Computed values

Q: What does hybrid DFT (HSE06) give for BaCaGa4O8 (space group Imm2, no. 44) (at 20 GPa)?
A: The calculated band gap is 5.30 eV.

Task: estimate the DFT (r2SCAN) result for Ba2Pt (space group Fm-3m, no. 225).
Answer: calculated band gap 0.00 eV

Q: What does rev-vdW-DF2 give for ScPbSe3 (space group Cmc21)?
A: The calculated band gap is 0.00 eV.

Q: What does hybrid DFT (HSE06) give for Cu3Mn3S8 (space group R-3m, no. 166)?
A: The calculated band gap is 0.00 eV.

Q: What does DFT-PBEsol give for Mg3Hf2TiIr3Al3 (space group Imm2, no. 44)?
A: The calculated band gap is 1.06 eV.

Q: What does hybrid DFT (HSE06) give for Y4PtNi3 (space group I4/mmm, no. 139)?
A: The calculated band gap is 0.00 eV.

Task: estimate the hybrid DFT (HSE06) result for K3RuCl2F6 (space group P-3m1).
Answer: calculated band gap 2.09 eV

Task: estimate the r2SCAN+rVV10 result for KCaSiO3(OH) (space group P21, no. 4).
Answer: calculated band gap 5.00 eV

Task: estimate the hybrid DFT (HSE06) result for Sr2VS4 (space group Pnma).
Answer: calculated band gap 1.26 eV

Q: What does hybrid DFT (HSE06) give for wurtzite-derived ZnSiN2?
A: The calculated band gap is 4.82 eV.

Q: What does HSEsol give for the (100) surface of Sr2Fe2OSe2F2 (space group I4/mmm) (4.0 Å film)?
A: The calculated band gap is 1.77 eV.

Task: estimate the hybrid DFT (HSE06) result for PbMgCr2O8 (space group P-3m1, no. 164).
Answer: calculated band gap 3.63 eV